| Crystal | Symmetry | Theory | Result |
|---|---|---|---|
| Sr3Bi2S5F2 | Imm2 | HSE06 | calculated lowest direct bandgap 1.21 eV; mass density 5.10 g/cm3; E_hull (compound itself excluded from the hull) 18 meV per atom |
| Y2Co4GaGe3 | P-4m2 | r²SCAN | yttrium 4d occupation number per atom 2.1; occupied Y 4d band center relative to the Fermi level -2.71 eV; cobalt 3d occupation number per atom 7.9; occupied Co 3d band center relative to the Fermi level -1.80 eV; gallium 4s occupation number per atom 1.2; occupied Ga 4s band center relative to the Fermi level -6.84 eV |
| VNi2Ag | P4/mmm | PET-OMat-S (machine-learned potential) | formation energy per atom 0.01 eV per atom |
| LaMgIn5 | P4/mmm | r²SCAN | R(450 nm) 64 %; R(550 nm) 71 %; R(633 nm) 74 %; R(650 nm) 75 % |